Compound; Space group; System; Functional; Result
LaYO3 (lanthanum yttrium oxide); Imma; -1% (100) biaxial strain; DFT (PBEsol); "strain energy per atom 2.806 meV atom⁻¹; mean in-plane stress (negative in compression) -2.825 GPa"
As2Ca2Sr; P-3m1; biaxially strained by +2.4% in the (0001) plane, cell otherwise fixed; optB88-vdW; "strain energy per atom 10.67 meV atom⁻¹; mean in-plane stress (negative in compression) 2.219 GPa"
Ag2InS2Se; Cc; +2% (001) biaxial strain; DFT (PBEsol); "strain energy per atom 4.804 meV atom⁻¹; mean in-plane stress (negative in compression) 1.697 GPa"
LiCuInAlTe4; I-4; +3% uniaxial strain along [110]; PET-MAD-S 1.6 (machine-learned potential); "strain energy per atom 3.633 meV atom⁻¹; tension-positive uniaxial stress 1.313 GPa"
Pd3V2; I4/mmm; uniaxial strain ∥ [110]: -3%; MEAM (force field); "strain energy per atom 4.240 meV atom⁻¹; tension-positive uniaxial stress -3.022 GPa"
Ga2NSb; Pmc21; uniaxial strain ∥ [100]: -1.2%; PET-OMat-S (machine-learned potential); "strain energy per atom 0.408 meV atom⁻¹; tension-positive uniaxial stress -0.573 GPa"
Mg2PbSn2Te5; I4mm; uniaxial strain ∥ [110]: +1%; DFT (r2SCAN); "strain energy per atom 0.951 meV atom⁻¹; tension-positive uniaxial stress 0.985 GPa"
Ga5AlP4As2; P3m1; +2% uniaxial strain along [11-20], other dimensions held; DFT (PBEsol); "strain energy per atom 3.549 meV atom⁻¹; tension-positive uniaxial stress 2.628 GPa"
Sc3AlO; Pm-3m; +3% biaxial strain in the (111) plane; MACE-MPA-0 (machine-learned potential); "strain energy per atom 18.90 meV atom⁻¹; mean in-plane stress (negative in compression) 5.661 GPa"
C (carbon); Fd-3m; -1.2% (110) biaxial strain; AIREBO (force field); "strain energy per atom 7.190 meV atom⁻¹; mean in-plane stress (negative in compression) -17.59 GPa"
Al4As4InP; R3m; uniaxial strain ∥ [0001]: +1.5%; AM05; "strain energy per atom 1.962 meV atom⁻¹; tension-positive uniaxial stress 1.807 GPa"
tetragonal silver thiogallate; -; uniaxial strain ∥ [001]: +1.5%; r2SCAN+D3(BJ); "strain energy per atom 0.467 meV atom⁻¹; tension-positive uniaxial stress 0.483 GPa"